Computed values

HSE12s predicts that Co₄Ga₃Ge (P4/mmm) has a net magnetic moment of 7.73 μB/formula unit.
r²SCAN gives FeGaO₆Y₂ (P31m) a net magnetic moment of 0.00 μB/formula unit.
HSE gives Na2WTcO6 (P21/c) a net magnetic moment of 0.00 μB/formula unit.
r²SCAN predicts that BaIrO₆Si (P312) (remark: another spin order may be lower) has a net magnetic moment of 2.93 μB/formula unit.
r²SCAN+rVV10 gives CoSO₃·H₂O (P2₁/c) a net magnetic moment of 0.00 μB/formula unit.
r²SCAN gives BaGeAs2 (I-42d) a net magnetic moment of 0.00 μB/formula unit.
TM gives As₂CaMn₂ (P3̄m1) (remark: not the ground state) a net magnetic moment of 5.38 μB/formula unit.
r²SCAN+U gives KLiO₃Pu (P2₁/m) a net magnetic moment of 4.00 μB/formula unit.